crystal, space group, case, theory, remark, result
strontium germanate (SrGeO₃), No. 15, electron transport, HSE06+SOC, -, Seebeck coefficient α for a doping density of 1e+18/cm³ at room temperature -382 μV K⁻¹; Seebeck coefficient α for a doping density of 1e+19/cm³ at room temperature -193 μV K⁻¹; Seebeck coefficient α for a doping density of 1e+20/cm³ at room temperature -58 μV K⁻¹
monoclinic silicon arsenide, No. 12, external pressure of 6 GPa, PET-OMat-S+D3(BJ) (machine-learned potential), -, lowest ω_opt(Γ) (< 0 if imaginary) 65.21 1/cm
film of La₂BiO₂ (101) on hexagonal MoTe₂ (0001), -, -, r2SCAN+rVV10, -, d_min (film–substrate) 3.21 Å; interface dipole potential -2.42 eV
P4/nmm BiOBr(001) on F-43m InAs(100), -, -, r2SCAN+rVV10, -, work of interfacial separation 0.22 J/m2; d_min (film–substrate) 3.38 Å
FeCo3B4, Pm, -2.25% uniaxial strain along [010], LDA, -, net magnetization 0.11 μ_B/atom
Ni₃O₈, No. 148, -, "r2SCAN, with independent particles", -, extinction coefficient κ of the film at a wavelength of 193 nm 0.67; refractive index n of the film at 193 nm 1.48
ZrIn₂C, No. 194, -, r²SCAN, -, K_0 96 GPa
SnIrNiTi, No. 119, -, SevenNet-0 (machine-learned potential), without LO-TO splitting, highest optical phonon frequency at Γ 188 1/cm